Within r²SCAN, the potassium manganese tungsten fluoride KMnWF6 [Pmmm, orthorhombic] is found to have a magnetization μ_0M (r2SCAN) of 0.00 T.
CrWF6 [C2/m] was studied in r²SCAN, where its magnetization μ_0M (r2SCAN) equals 0.00 T.